| Crystal | Functional | net spin moment [μ_B/atom] |
|---|---|---|
| double perovskite Sr2NiUO6 | r2SCAN+U | 0.0 |
| beta-gallium selenide | HSE06+D3 | 0.0 |